DFT results

LaNiCu2Zn (Imm2)
functional: DFT-r2SCAN
atomic volume: 16.9 Å³ per atom